Simulation summary

Task: estimate the DFT-r2SCAN result for Ir1 Ru1 Si2 (Cm).
Answer: field gradient Vzz (Ru) -6.62 ×10²¹ V/m², field gradient's asymmetry (Ru) 0.20, quadrupole coupling size (Ru) 73.6 MHz and highest NQR line (Ru) 21.9 MHz

Q: What does r2SCAN+rVV10 give for Br2 I2 K2 Mg1 (C2/m)?
A: The field gradient Vzz (K) is -0.41 ×10²¹ V/m², the field gradient's asymmetry (K) is 0.88, the quadrupole coupling size (K) is 0.601 MHz, the highest NQR line (K) is 0.337 MHz, the field gradient Vzz (Mg) is -1.96 ×10²¹ V/m² and the field gradient's asymmetry (Mg) is 0.08.

Task: estimate the DFT-r2SCAN result for Ge4 Ni2 Zr3 (C2/m).
Answer: field gradient Vzz (Ni) 2.36 ×10²¹ V/m², field gradient's asymmetry (Ni) 0.22, quadrupole coupling size (Ni) 9.23 MHz and highest NQR line (Ni) 4.65 MHz

Q: What does r2SCAN+rVV10 give for Br6 Li1 Na1 Th1 (P-31c)?
A: The field gradient Vzz (Na) is -0.011 ×10²¹ V/m², the field gradient's asymmetry (Na) is 0.00, the quadrupole coupling size (Na) is 0.028 MHz, the highest NQR line (Na) is 0.014 MHz, the field gradient Vzz (Li) is -0.011 ×10²¹ V/m² and the field gradient's asymmetry (Li) is 0.00.

Task: estimate the DFT-r2SCAN result for Cs2PbV2O7 (R-3m).
Answer: field gradient Vzz (Cs) 9.83 ×10²¹ V/m², field gradient's asymmetry (Cs) 0.00, quadrupole coupling size (Cs) 0.816 MHz, highest NQR line (Cs) 0.175 MHz, field gradient Vzz (Pb) 5.98 ×10²¹ V/m² and field gradient's asymmetry (Pb) 0.00

Task: estimate the DFT-r2SCAN result for Fe2 Ni7 (P-31m).
Answer: field gradient Vzz (Fe) 0.95 ×10²¹ V/m² and field gradient's asymmetry (Fe) 0.00

Q: What does DFT-r2SCAN give for Ga6 La1 Y1 (P4/mmm)?
A: The field gradient Vzz (La) is 2.92 ×10²¹ V/m², the field gradient's asymmetry (La) is 0.00, the quadrupole coupling size (La) is 14.6 MHz, the highest NQR line (La) is 3.12 MHz, the field gradient Vzz (Y) is -2.01 ×10²¹ V/m² and the field gradient's asymmetry (Y) is 0.00.

Q: What does r2SCAN+rVV10 give for BaPdAl (P4/nmm)?
A: The field gradient Vzz (Ba) is 2.63 ×10²¹ V/m², the field gradient's asymmetry (Ba) is 0.00, the quadrupole coupling size (Ba) is 15.0 MHz, the highest NQR line (Ba) is 7.52 MHz, the field gradient Vzz (Pd) is 0.77 ×10²¹ V/m² and the field gradient's asymmetry (Pd) is 0.00.

Q: What does r2SCAN+rVV10 give for Ba8 F2 O1 P4 (I4/mmm)?
A: The field gradient Vzz (O) is 6.24 ×10²¹ V/m², the field gradient's asymmetry (O) is 0.00, the quadrupole coupling size (O) is 3.86 MHz, the highest NQR line (O) is 1.16 MHz, the field gradient Vzz (F) is -2.30 ×10²¹ V/m² and the field gradient's asymmetry (F) is 0.00.

Q: What does DFT-r2SCAN give for Ba1 Cu1 Mg1 (P-62m)?
A: The field gradient Vzz (Ba) is 4.36 ×10²¹ V/m², the field gradient's asymmetry (Ba) is 0.13, the quadrupole coupling size (Ba) is 24.9 MHz, the highest NQR line (Ba) is 12.5 MHz, the field gradient Vzz (Mg) is 0.74 ×10²¹ V/m² and the field gradient's asymmetry (Mg) is 0.86.

Q: What does r2SCAN+rVV10 give for C28H20CuN6O8S2 (P-1)?
A: The field gradient Vzz (Cu) is -7.09 ×10²¹ V/m², the field gradient's asymmetry (Cu) is 0.54, the quadrupole coupling size (Cu) is 37.7 MHz, the highest NQR line (Cu) is 19.7 MHz, the field gradient Vzz (S) is -18.8 ×10²¹ V/m² and the field gradient's asymmetry (S) is 0.99.

Task: estimate the r2SCAN+rVV10 result for CaSn2P2 (P63/mmc).
Answer: field gradient Vzz (P) -1.80 ×10²¹ V/m² and field gradient's asymmetry (P) 0.00

Q: What does r2SCAN+U give for Cs2 F6 U1 (P-3m1)?
A: The field gradient Vzz (Cs) is -3.79 ×10²¹ V/m², the field gradient's asymmetry (Cs) is 0.00, the quadrupole coupling size (Cs) is 0.314 MHz, the highest NQR line (Cs) is 0.067 MHz, the field gradient Vzz (F) is 1.70 ×10²¹ V/m² and the field gradient's asymmetry (F) is 0.05.

Q: What does DFT-r2SCAN give for Y3Au4Al2 (Amm2)?
A: The field gradient Vzz (Al) is -0.56 ×10²¹ V/m², the field gradient's asymmetry (Al) is 0.69, the quadrupole coupling size (Al) is 1.99 MHz and the highest NQR line (Al) is 0.554 MHz.

Q: What does r2SCAN+rVV10 give for CH3I (Pnma)?
A: The field gradient Vzz (C) is 4.01 ×10²¹ V/m², the field gradient's asymmetry (C) is 0.00, the field gradient Vzz (I) is 103 ×10²¹ V/m², the field gradient's asymmetry (I) is 0.04, the quadrupole coupling size (I) is 1721 MHz and the highest NQR line (I) is 516 MHz.

Task: estimate the r2SCAN+U result for alluaudite-type NaCo3(HAsO4)2(AsO4).
Answer: field gradient Vzz (Na) 2.12 ×10²¹ V/m², field gradient's asymmetry (Na) 0.22, quadrupole coupling size (Na) 5.34 MHz, highest NQR line (Na) 2.69 MHz, field gradient Vzz (H) 1.04 ×10²¹ V/m² and field gradient's asymmetry (H) 0.49

Task: estimate the DFT-r2SCAN result for Li1 P2 Pd2 Y1 (P-3m1).
Answer: field gradient Vzz (Li) 0.06 ×10²¹ V/m², field gradient's asymmetry (Li) 0.00, quadrupole coupling size (Li) 0.063 MHz, highest NQR line (Li) 0.031 MHz, field gradient Vzz (Y) 0.20 ×10²¹ V/m² and field gradient's asymmetry (Y) 0.00

Q: What does DFT-r2SCAN give for O6 Rh1 Ru1 Yb2 (C2/m)?
A: The field gradient Vzz (Rh) is 1.59 ×10²¹ V/m², the field gradient's asymmetry (Rh) is 0.63, the field gradient Vzz (Ru) is 10.0 ×10²¹ V/m², the field gradient's asymmetry (Ru) is 0.35, the quadrupole coupling size (Ru) is 112 MHz and the highest NQR line (Ru) is 32.7 MHz.

Task: estimate the DFT-r2SCAN result for La2Pd8B (Amm2).
Answer: field gradient Vzz (La) -3.88 ×10²¹ V/m², field gradient's asymmetry (La) 0.48, quadrupole coupling size (La) 19.3 MHz, highest NQR line (La) 4.04 MHz, field gradient Vzz (B) 0.96 ×10²¹ V/m² and field gradient's asymmetry (B) 0.74

Q: What does DFT-r2SCAN give for Ge1 Si1 Ta1 (P4/nmm)?
A: The field gradient Vzz (Ta) is -14.8 ×10²¹ V/m², the field gradient's asymmetry (Ta) is 0.00, the quadrupole coupling size (Ta) is 1138 MHz, the highest NQR line (Ta) is 244 MHz, the field gradient Vzz (Ge) is -3.50 ×10²¹ V/m² and the field gradient's asymmetry (Ge) is 0.00.

Task: estimate the DFT-r2SCAN result for O7 Os2 Rb2 Sr1 (I4/mmm).
Answer: field gradient Vzz (Rb) 3.89 ×10²¹ V/m², field gradient's asymmetry (Rb) 0.00, quadrupole coupling size (Rb) 12.6 MHz, highest NQR line (Rb) 6.29 MHz, field gradient Vzz (Sr) 0.68 ×10²¹ V/m² and field gradient's asymmetry (Sr) 0.00

Q: What does DFT-r2SCAN give for Ag1 Ga3 Y2 Zn4 (P-4m2)?
A: The field gradient Vzz (Y) is 3.91 ×10²¹ V/m², the field gradient's asymmetry (Y) is 0.54, the field gradient Vzz (Ag) is -3.21 ×10²¹ V/m² and the field gradient's asymmetry (Ag) is 0.00.

Q: What does r2SCAN+rVV10 give for Ag2 Al1 Sb1 Se4 (P1)?
A: The field gradient Vzz (Al) is 1.45 ×10²¹ V/m², the field gradient's asymmetry (Al) is 0.61, the quadrupole coupling size (Al) is 5.13 MHz, the highest NQR line (Al) is 1.45 MHz, the field gradient Vzz (Sb) is -10.3 ×10²¹ V/m² and the field gradient's asymmetry (Sb) is 0.18.

Q: What does DFT-r2SCAN give for As2 Ba1 O8 Sn1 (C2/m)?
A: The field gradient Vzz (Ba) is -14.8 ×10²¹ V/m², the field gradient's asymmetry (Ba) is 0.02, the quadrupole coupling size (Ba) is 84.6 MHz, the highest NQR line (Ba) is 42.3 MHz, the field gradient Vzz (Sn) is -4.69 ×10²¹ V/m² and the field gradient's asymmetry (Sn) is 0.11.

Q: What does DFT-r2SCAN give for Mg7 Rh2 Sn2 (Immm)?
A: The field gradient Vzz (Rh) is 1.44 ×10²¹ V/m², the field gradient's asymmetry (Rh) is 0.51, the field gradient Vzz (Sn) is 7.48 ×10²¹ V/m² and the field gradient's asymmetry (Sn) is 0.43.

Q: What does DFT-r2SCAN give for C2 Ca1 N2 O2 (R3c)?
A: The field gradient Vzz (Ca) is -3.43 ×10²¹ V/m², the field gradient's asymmetry (Ca) is 0.19, the quadrupole coupling size (Ca) is 3.38 MHz and the highest NQR line (Ca) is 0.722 MHz.

Task: estimate the DFT-r2SCAN result for Er2 Mo1 O6 (C2/c).
Answer: field gradient Vzz (Mo) 9.41 ×10²¹ V/m², field gradient's asymmetry (Mo) 0.91, quadrupole coupling size (Mo) 5.00 MHz and highest NQR line (Mo) 1.34 MHz

Q: What does r2SCAN+rVV10 give for BaAgAs (P-6m2)?
A: The field gradient Vzz (As) is -10.7 ×10²¹ V/m², the field gradient's asymmetry (As) is 0.00, the quadrupole coupling size (As) is 80.3 MHz and the highest NQR line (As) is 40.2 MHz.

Task: estimate the r2SCAN+rVV10 result for Sb1 Se3 Sn4 (I4/mmm).
Answer: field gradient Vzz (Sb) -13.2 ×10²¹ V/m², field gradient's asymmetry (Sb) 0.00, quadrupole coupling size (Sb) 174 MHz and highest NQR line (Sb) 52.1 MHz

Q: What does DFT-r2SCAN give for Ba1 O4 Sn1 Sr1 (Cmcm)?
A: The field gradient Vzz (Ba) is -7.44 ×10²¹ V/m², the field gradient's asymmetry (Ba) is 0.05, the quadrupole coupling size (Ba) is 42.4 MHz, the highest NQR line (Ba) is 21.2 MHz, the field gradient Vzz (Sr) is -4.45 ×10²¹ V/m² and the field gradient's asymmetry (Sr) is 0.03.

Task: estimate the DFT-r2SCAN result for Cu5 Pd6 W1 (Cmmm).
Answer: field gradient Vzz (W) 2.85 ×10²¹ V/m² and field gradient's asymmetry (W) 0.70

Q: What does DFT-r2SCAN give for Ba2 La1 Nb1 O6 (R-3)?
A: The field gradient Vzz (O) is -1.44 ×10²¹ V/m², the field gradient's asymmetry (O) is 0.73, the quadrupole coupling size (O) is 0.889 MHz and the highest NQR line (O) is 0.246 MHz.